Simulation summary

At the r2SCAN level, barium diazenide (BaN₂) in I4/mmm, tetragonal shows a Bader volume averaged over Ba sites of 25.2 Å^3 and a Bader volume averaged over N sites of 15.4 Å^3.
According to anisotropic Eliashberg theory in r2SCAN, ordered TbSe₀.₅S₀.₅ in R-3m, rhombohedral has a superconducting transition temperature from anisotropic Eliashberg theory with the r2SCAN functional of 0.3 K.
According to HSE06, cobalt(II) niobate (CoNb₂O₆) in C2/m, monoclinic has a maximum absolute site-projected moment within Co spheres of 2.60 μ_B.
At the r2SCAN level, YRu₂Ga₂C in P4/mmm, tetragonal shows a hyperbolic bandwidth of 0.00 eV and an average interband ε₂ between 800 and 2500 nm of 32.
According to r2SCAN, Ac₃Cu₂AmO₈ in P4mm, tetragonal has a magnetic moment on the americium atom of 5.16 μ_B.
At the r2SCAN level, La3Ni2Ru in P4/mmm shows a reflectivity at 450 nm of 52 %, a reflectivity at 550 nm of 54 %, a reflectivity at 633 nm of 56 % and a reflectivity at 650 nm of 56 %.
According to r2SCAN, Ba₂ThO₄ in Pbam, orthorhombic has a net spin moment of 0.00 μB per atom.
At the r2SCAN with spin–orbit coupling level, Ag₂TiTeO₆ in R3, rhombohedral (remark: The undoped crystal's own electrons and holes change the coefficient by 10 μV/K or more up to 10¹⁸ per cm³ at 900 K, and the second set's often at heavier doping and lower temperature too. Those values hang on the gap, and on giving electrons and holes the same relaxation time. r2SCAN usually makes a gap too narrow. HSE06 gives these bands a gap of 2.41 eV) shows a σ_a/τ (undoped, 900 K) of 0.0094 ×10¹⁸ per Ω m s and a c-axis electrical conductivity per relaxation time σ/τ of the undoped material at 900 K of 0.0031 ×10¹⁸ per Ω m s.
At the r2SCAN level, platinum(IV) selenide (PtSe₂) in Fd-3m, cubic (at the lattice parameters of PtS₂) shows a nearest-neighbor distance averaged over all atoms of 2.476 Å and an average Se-site bond length (3 nearest neighbors) of 2.476 Å.
According to MACE-MPA-0 (machine-learned potential), Al substituting for Sn in Zr3SnN in Cmcm (1 in 6) has a substitution energy of 0.28 eV.
At the r2SCAN with HSE06 band edges level, Ge on Cd's site in chalcopyrite CdGeP2 in I-42d (in the growth that favours it most) shows a midgap formation energy of 1.15 eV.
At the r2SCAN level, Zr3CoAl3Ge2 in P-62m shows a Ge-site V_zz of -5.26 ×10²¹ V/m², a η of the EFG at Ge of 0.00, a size of the Ge NMR quadrupolar coupling C_Q of 24.9 MHz and a highest nuclear quadrupole resonance frequency of germanium of 4.15 MHz.
According to rev-vdW-DF2, a two-dimensional structure of chromium silicon tritelluride (CrSiTe₃) in R-3, rhombohedral (1L nanosheet) has a surface EA of 4.70 eV.
According to r2SCAN+rVV10, La₂Cl₅ in P2₁/m, monoclinic has an energy above the hull (EAH) of 9 meV per atom, a cohesive energy E_c of 4.88 eV/atom and a density of 3.90 g/cm³.
At the r2SCAN+rVV10 with HSE06 band edges level, GeS monolayer on a CoSi₂(110) electrode (remark: the sheet didn't stay whole; this method failed a lab check: a barrier's change between two contacts, against spectra) shows an n-SBH of 1.262 eV and a p-SBH of 1.138 eV.
At the r2SCAN level, Sr₂Ag₂TeSF₂ in P4mm, tetragonal shows an energy above the hull (EAH) of 44 meV per atom, a cohesive energy E_c of 4.24 eV/atom, a density of 5.88 g/cm³ and a formation energy E_f calculated with spin–orbit coupling (SOC) of -2.199 eV/atom.
According to optB88-vdW, ordered Cs₀.₅Rb₁.₅TlCl₅ in Pmm2, orthorhombic has an electron effective mass of 0.68 m_0.
At the r2SCAN with HSE06's shift level, amorphous As37Te63 (remark: a learned potential made the glass; this method failed a lab check: Tauc gap, between like materials) shows a calculated optical gap E_opt from Tauc extrapolation of 0.625 eV.
At the r2SCAN+rVV10 level, hafnium triselenide (HfSe₃) in P2₁/m, monoclinic (evaluated at temperature T = 600 K) shows a frequency at 50% cumulative lattice thermal conductivity of 40 cm^-1 and a frequency at 90% cumulative lattice thermal conductivity of 97 cm^-1.
At the r2SCAN level, CuRhTe₂ in P-3m1, trigonal shows a volume per atom of 20.6 Å³/atom.
According to HSE06, TlBiPa₂O₈ in I-4, tetragonal has a calculated direct gap E_g^dir of 3.47 eV, a calculated E_g (with SOC) of 2.46 eV and a calculated SOC-corrected minimum direct gap of 3.28 eV.
According to r2SCAN+rVV10, amorphous Si₁₈As₁₉Te₁₈Se₄₅ (remark: a learned potential made the glass) has a high-frequency dielectric constant ε_∞ of 7.17 and an ε(0) of 10.3.
At the r2SCAN+U level, Y₂Co(SO₄)₂(TeO₃)₂ in P-1, triclinic (evaluated at temperature T = 300 K) shows a single-grain lattice thermal conductivity κ_l (c axis, 100 nm grain) of 1.1 W/(m·K).
According to r2SCAN+rVV10, ordered BeTe₀.₅Se₀.₅ in I-42d, tetragonal has a G of 49 GPa and an elastic modulus (E) of 120 GPa.
According to r2SCAN, La₄RuAg in C2/c, monoclinic has a Bader volume averaged over La sites of 31.0 Å^3, a Bader volume averaged over Ru sites of 34.3 Å^3 and a Bader volume averaged over Ag sites of 39.2 Å^3.
According to r2SCAN, 237Np Mössbauer spectroscopy of RbNpTiO₅ in C2/c, monoclinic has a Np IS vs. NpAl₂ of -37 mm/s.
At the r2SCAN level, Ta3Ge in I-4 (at 300 K) (remark: metallic, and in good metals electrons carry most of the heat; the lattice part leaves out scattering by electrons, so may be too high) shows an a-axis lattice thermal conductivity of 4.5 W/(m·K), a b-axis lattice thermal conductivity of 4.5 W/(m·K) and a κ_ph ∥ c of 7.7 W/(m·K).
According to r2SCAN, ordered Mg₀.₅Cd₀.₅Se₀.₂₅S₀.₇₅ in P1, triclinic has an ε(0) of 9.0.
According to r2SCAN, CsNa3U4Mo2O20 in P-1 has a Bader volume averaged over Cs sites of 38.2 Å^3, a Bader volume averaged over Na sites of 9.2 Å^3, a Bader volume averaged over U sites of 14.3 Å^3, a Bader volume averaged over Mo sites of 10.5 Å^3 and a Bader volume averaged over O sites of 16.8 Å^3.
According to r2SCAN, La₈MgCu₂ in C2/m, monoclinic has an average QTAIM charge of La of 0.54 e, an average QTAIM charge of Mg of -0.87 e and an average QTAIM charge of Cu of -1.71 e.
According to anisotropic Eliashberg theory in r2SCAN, AlB2-type magnesium diboride has an anisotropic Migdal–Eliashberg critical temperature T_c (r²SCAN, SOC-corrected where applicable) of 38.6 K.
According to HSE06, BaAu₂Te₂ in I4/mmm, tetragonal has a calculated band gap of 0.78 eV.